Formula & Space group & Theory & Result \\
\hline
cadmium antimonide (CdSb) & Pbca & DFT-PBEsol & unit-cell volume (16 atoms) 453.9 Å³; volume per atom 28.37 Å³ \\
NbVP & Pnma & r²SCAN+rVV10 & volume of the conventional unit cell 166.3 Å³; number of atoms in the cell 12; volume per atom 13.86 Å³ \\
RuGa2 & Fddd & MS2 & cell volume V (24 atoms) 330.2 Å³ \\
SrAu11Tl & C2/m & DFT-r2SCAN & conventional cell volume 526.0 Å³; number of atoms in the cell 26; volume per atom 20.23 Å³ \\
KCdCrBr6 & P312 & DFT-PBEsol & unit cell volume (9 atoms) 288.7 Å³ \\
TiNb3N2 & Imm2 & DFT-PBEsol & cell volume V 156.9 Å³; number of atoms in the cell 12 \\
NaLi3Te2 & P-4m2 & PET-MAD-S 1.6+D3(BJ) (machine-learned potential) & unit-cell volume 146.6 Å³; number of atoms in the cell 6; volume per atom 24.43 Å³ \\
Ba2AgAuO4 & C2/m & DFT-PBEsol & volume of the conventional unit cell 278.0 Å³; number of formula units Z 2; volume per atom 17.38 Å³ \\
NaH & Fm-3m & r²SCAN+D3(BJ) & cell volume 106.8 Å³; number of atoms in the cell 8 \\
Cs2ThRu4Si2P2 & I4/mmm & r²SCAN+rVV10 & cell volume 573.1 Å³; number of atoms in the cell 22; volume per atom 26.05 Å³ \\
CuAl2-type dichromium boride & - & DFT-r2SCAN & volume of the conventional unit cell (Z = 4) 110.8 Å³ \\
B2 AlRu & Pm-3m & DFT-PBE & volume of the unit cell (Z = 1) 27.10 Å³ \\
Ba3SrSnS5 & Cm & DFT (LDA) & unit cell volume 570.2 Å³; number of atoms in the cell 20; volume per atom 28.51 Å³ \\
InAg7O4 & R-3m & DFT-r2SCAN & cell volume V (hexagonal axes) 656.0 Å³; number of formula units Z 3 \\
K2CuBr2Cl2 & I4/mmm & r²SCAN+rVV10 & volume of the conventional unit cell 371.6 Å³; number of formula units Z 2; volume per atom 26.54 Å³ \\
Au3GeS4 & I-42m & DFT-r2SCAN & unit cell volume 349.4 Å³; number of atoms in the cell 16 \\
NiPdAl2 & Fm-3m & DFT-PBE & unit cell volume 214.6 Å³; number of atoms in the cell 16 \\
Y4HfC5 & I4/m & DFT-r2SCAN & cell volume 309.7 Å³; number of atoms in the cell 20 \\
Sc3InN4 & P63/mmc & DFT-r2SCAN & cell volume 187.5 Å³; number of formula units Z 2; volume per atom 11.72 Å³ \\
MgCdSSe & P4/mmm & PET-OMAD-S (machine-learned potential) & unit cell volume 80.66 Å³; number of formula units Z 1 \\
HgZn3STe3 & R3m & DFT-r2SCAN & volume of the conventional unit cell (hexagonal axes, 24 atoms) 668.1 Å³; volume per atom 27.84 Å³ \\
VCo2Ge & Fm-3m & DFT-HSE06 & cell volume (Z = 4) 188.5 Å³ \\
YAg3P & P4mm & PET-MAD-S 1.6 (machine-learned potential) & volume of the conventional unit cell 98.38 Å³; number of atoms in the cell 5 \\
W2SSe3 & Pmc21 & r²SCAN+D3(BJ) & cell volume 239.1 Å³; number of formula units Z 2 \\